Simulation summary

With r²SCAN, we obtain for BaAl2GeO6 in C2/c, no. 15 a distance to the next valence band of 0.16 eV.
With r2SCAN+rVV10, we obtain for ordered Ba0.8Ca0.2Se in R-3m, no. 166 a distance to the next valence band of 0.03 eV.
Calculations on Ga2S3 in I41md, no. 109 with r2SCAN+rVV10 yield a distance to the next valence band of 0.00 eV.
With r2SCAN+rVV10, we obtain for C11H8Br3HgN3O in C2/m, no. 12 a distance to the next valence band of 0.17 eV.
With r2SCAN+rVV10, we obtain for C10H10Br2O2 in Cc, no. 9 a distance to the next valence band of 0.01 eV.
With r²SCAN, we obtain for MgSO4 in Pnma a distance to the next valence band of 0.00 eV.
With r2SCAN+rVV10, we obtain for antifluorite Rb2O in Fm-3m a distance to the next valence band of 0.00 eV.
Calculations on CsMgSbTe3 in Cmc21 with r2SCAN+rVV10 yield a distance to the next valence band of 0.19 eV.
Calculations on ScOF in Pbca with r²SCAN yield a distance to the next valence band of 0.00 eV.
With r²SCAN, we obtain for RbCO in I4/mmm, no. 139 a distance to the next valence band of 0.00 eV.
Calculations on CaSnS3 in R-3, no. 148 with r²SCAN yield a distance to the next valence band of 0.00 eV.
With r²SCAN, we obtain for K3LaNd2O6 in C2/m, no. 12 a distance to the next valence band of 0.02 eV.
Calculations on Rb3InS3 in C2/m with r2SCAN+rVV10 yield a distance to the next valence band of 0.01 eV.
Calculations on Cs3RbCu2P2 in Pm with r2SCAN+rVV10 yield a distance to the next valence band of 0.65 eV.
Calculations on Ba4LuSbO8 in Cmmm with r²SCAN yield a distance to the next valence band of 0.23 eV.
With r²SCAN, we obtain for AgBSe2 in C2/c, no. 15 a distance to the next valence band of 1.04 eV.